Within r²SCAN, ordered In0.25Ga0.5Al0.25As0.75P0.25 (space group Cm, No. 8) is found to have a Γ-point frequency of the computational cell's topmost phonon branch of 391.5 cm⁻¹ and a mixing enthalpy with respect to P-42m InGa2AlP4 and P-42m InGa2AlAs4 of 5.108 meV atom⁻¹.